Simulation summary

DFT (r2SCAN) predicts that the yttrium platinum indium silicide Y3PtIn3Si2 in P-62m, #189 has an energy above hull of 80 meV/atom, a cohesive energy of 4.64 eV/atom, a states at Fermi level of 0.48 per eV per atom, an unenhanced Sommerfeld coefficient of 10.08 mJ/(mol K²), a density of 7.34 g/cm³ and a formation energy with spin-orbit coupling of -0.796 eV/atom.

DFT (r2SCAN) gives Sc2MgC in P63/mmc an energy above hull of 8 meV/atom, a cohesive energy of 4.79 eV/atom, a states at Fermi level of 0.37 per eV per atom, an unenhanced Sommerfeld coefficient of 3.48 mJ/(mol K²) and a density of 2.70 g/cm³.

DFT (r2SCAN) gives Ti3NiPd3As4 in Pm an energy above hull of 11 meV/atom, a cohesive energy of 4.60 eV/atom, a states at Fermi level of 0.18 per eV per atom, an unenhanced Sommerfeld coefficient of 4.6 mJ/(mol K²) and a density of 7.66 g/cm³.

DFT (r2SCAN) predicts that ScGa2 intermetallic in Cmmm, #65 has an energy above hull of 50 meV/atom, a cohesive energy of 3.81 eV/atom, a states at Fermi level of 0.40 per eV per atom, an unenhanced Sommerfeld coefficient of 2.79 mJ/(mol K²) and a density of 5.78 g/cm³.

DFT (r2SCAN) predicts that Pd2Pt3Zn2 intermetallic in C2/m, #12 has an energy above hull of 49 meV/atom, a cohesive energy of 4.39 eV/atom, a states at Fermi level of 0.51 per eV per atom, an unenhanced Sommerfeld coefficient of 8.40 mJ/(mol K²), a density of 15.13 g/cm³ and a formation energy with spin-orbit coupling of -0.351 eV/atom.

DFT (r2SCAN) predicts that ZrTa2Fe3 intermetallic in P4/mmm, #123 has an energy above hull of 83 meV/atom, a cohesive energy of 5.98 eV/atom, a states at Fermi level of 0.48 per eV per atom, an unenhanced Sommerfeld coefficient of 6.78 mJ/(mol K²), a density of 11.46 g/cm³ and a formation energy with spin-orbit coupling of -0.059 eV/atom.

DFT (r2SCAN) predicts that Y2Pt4Al3Sn in P-4m2 has an energy above hull of 69 meV/atom, a cohesive energy of 5.62 eV/atom, a states at Fermi level of 0.43 per eV per atom, an unenhanced Sommerfeld coefficient of 10.2 mJ/(mol K²), a density of 10.15 g/cm³ and a formation energy with spin-orbit coupling of -1.106 eV/atom.

DFT (r2SCAN) predicts that the chromium boride Cr2B3 in Cmcm, #63 has an energy above hull of 12 meV/atom, a cohesive energy of 5.48 eV/atom, a states at Fermi level of 0.44 per eV per atom, an unenhanced Sommerfeld coefficient of 5.15 mJ/(mol K²) and a density of 5.69 g/cm³. When it is measured, the density is 5.6 g/cm³ (orthorhombic).

DFT (r2SCAN) predicts that the lanthanum gallium silicide La2Ga3Si in Pmm2, #25 has an energy above hull of 0.0 meV/atom, a cohesive energy of 4.34 eV/atom, a states at Fermi level of 0.38 per eV per atom, an unenhanced Sommerfeld coefficient of 5.34 mJ/(mol K²) and a density of 6.16 g/cm³.

DFT (r2SCAN) gives Cu2Au6Ga intermetallic in P42/mnm, #136 an energy above hull of 13 meV/atom, a cohesive energy of 3.53 eV/atom, a states at Fermi level of 0.30 per eV per atom, an unenhanced Sommerfeld coefficient of 6.30 mJ/(mol K²), a density of 15.95 g/cm³ and a formation energy with spin-orbit coupling of -0.077 eV/atom.

DFT (r2SCAN) gives the yttrium silver arsenide YAgAs2 in P4/nmm, #129 an energy above hull of 49 meV/atom, a cohesive energy of 4.04 eV/atom, a states at Fermi level of 0.20 per eV per atom, an unenhanced Sommerfeld coefficient of 1.88 mJ/(mol K²) and a density of 7.02 g/cm³.

DFT (r2SCAN) gives BaPdPtIn2 in P4/nmm an energy above hull of 0.0 meV/atom, a cohesive energy of 4.08 eV/atom, a states at Fermi level of 0.57 per eV per atom, an unenhanced Sommerfeld coefficient of 6.75 mJ/(mol K²), a density of 9.03 g/cm³ and a formation energy with spin-orbit coupling of -0.744 eV/atom.